Calculations on the point defect v_{N} in orthorhombic ordered Sc₀.₅Al₀.₅N (space group Pmc2₁, orthorhombic) (under growth conditions most conducive to the defect, on the 2a site at (0, 0.18, 0.56)) with r2SCAN with HSE06 band edges yield a defect formation energy ΔHD,q (q = +3, EF = EV) of -3.39 eV, a defect formation energy ΔHD,q (q = +2, EF = EV) of -2.68 eV, a defect formation energy ΔHD,q (q = +1, EF = EV) of -1.35 eV, a defect formation energy ΔHD,q (q = 0, EF = EV) of 1.46 eV, a defect formation energy ΔHD,q (q = -1, EF = EV) of 4.65 eV and a defect formation energy ΔHD,q (q = -2, EF = EV) of 8.75 eV.
Calculations on BiAlOsO6 (space group P312) with DFT-r2SCAN yield a formation energy from the elements of -1.8 eV atom⁻¹.
With DFT-r2SCAN, we obtain for interstitial N in Ti4TaC4 (space group I4/m) a V(host + one N atom) − V(host) of 0.1 Å3 and a net spin moment change of the simulation cell after inserting one nitrogen atom of 0.00 μB.
Calculations on tetragonal RhPd₃Pt₄ (space group I4/mmm, tetragonal) with DFT-r2SCAN yield a CIELAB lightness L* of 90, an a* of 0.00, a b* of 4 and a CIELAB chroma C* of 4.